Simulation summary

When monoclinic NiCr3(PO4)4 (space group Pm) is calculated with r2SCAN+U and HSE06, the highest electromechanical coupling k² in the thickness-shear mode is 1.0 %, the maximum e31,f of a clamped film is 0.23 C/m² and the highest figure of merit for piezoelectric energy harvesting is 0.7 GPa.
We ran r2SCAN on monoclinic Li5BrCl4 (space group C2/m) and found that its energy spacing of the two uppermost valence bands is 0.37 eV.